First-principles data

Q: What does r²SCAN+rVV10 give for Ag<sub>2</sub>MnGeSe<sub>4</sub> (space group Pmn2<sub>1</sub>, no. 31)?
A: The shear modulus is 12.5 GPa, the Young's modulus is 34.7 GPa, the Poisson ratio is 0.39, the density is 5.48 g/cm³, the hydrostatic bulk modulus is 50.3 GPa and the universal anisotropy index is 0.43.

Q: What does r2SCAN meta-GGA give for CaZn3Si (space group Imma)?
A: The shear modulus is 40.2 GPa, the Young's modulus is 101 GPa, the Poisson ratio is 0.25, the density is 4.83 g/cm³, the hydrostatic bulk modulus is 68.6 GPa and the universal anisotropy index is 0.16.

Q: What does r²SCAN+rVV10 give for Ca2ZnSb2O8 (space group C2/m)?
A: The shear modulus is 48 GPa and the Young's modulus is 127 GPa.

Task: estimate the r²SCAN+U result for 2H-BaNiO3 (space group P63/mmc).
Answer: shear modulus 29.4 GPa, Young's modulus 80.3 GPa, Poisson ratio 0.36, density 6.13 g/cm³, hydrostatic bulk modulus 97.9 GPa and universal anisotropy index 11

Q: What does r2SCAN meta-GGA give for ZnAl<sub>2</sub>Se<sub>3</sub>S (space group P1, no. 1)?
A: The shear modulus is 28.3 GPa, the Young's modulus is 70.7 GPa, the Poisson ratio is 0.25, the density is 3.94 g/cm³, the hydrostatic bulk modulus is 46.2 GPa and the universal anisotropy index is 0.94.

Task: estimate the r2SCAN meta-GGA result for CrMn<sub>2</sub>SbN (space group P4/mmm, no. 123).
Answer: shear modulus 53.4 GPa, Young's modulus 134 GPa, Poisson ratio 0.26, density 6.81 g/cm³, hydrostatic bulk modulus 91.6 GPa and universal anisotropy index 0.07

Q: What does r2SCAN meta-GGA give for Ba<sub>2</sub>MgZn<sub>3</sub>Al<sub>4</sub> (space group P-4m2, no. 115)?
A: The shear modulus is 34.2 GPa, the Young's modulus is 83.1 GPa, the Poisson ratio is 0.22, the density is 4.26 g/cm³, the hydrostatic bulk modulus is 48.6 GPa and the universal anisotropy index is 0.42.

Q: What does r²SCAN+rVV10 give for Ni<sub>2</sub>Cu<sub>3</sub>Cd<sub>4</sub>Zn<sub>3</sub> (space group Amm2, no. 38)?
A: The shear modulus is 50 GPa and the Young's modulus is 133 GPa.

Task: estimate the r2SCAN meta-GGA result for PdPt<sub>2</sub>Sn<sub>4</sub> (space group R-3m, no. 166).
Answer: shear modulus 38.9 GPa, Young's modulus 105 GPa, Poisson ratio 0.35, density 10.9 g/cm³, hydrostatic bulk modulus 118 GPa and universal anisotropy index 0.47

Task: estimate the r2SCAN meta-GGA result for LiMgAlH6 (space group P321).
Answer: shear modulus 35.0 GPa, Young's modulus 84.3 GPa, Poisson ratio 0.20, density 1.35 g/cm³, hydrostatic bulk modulus 47.4 GPa and universal anisotropy index 0.06

Q: What does r2SCAN meta-GGA give for La<sub>2</sub>Fe<sub>2</sub>Co<sub>15</sub> (space group R-3m, no. 166)?
A: The shear modulus is 47 GPa and the Young's modulus is 127 GPa.

Q: What does r²SCAN+rVV10 give for SrLa<sub>2</sub>Bi<sub>9</sub> (space group P4/mmm, no. 123)?
A: The shear modulus is 15.9 GPa, the Young's modulus is 43.4 GPa, the Poisson ratio is 0.37, the density is 10 g/cm³, the hydrostatic bulk modulus is 54.6 GPa and the universal anisotropy index is 1.3.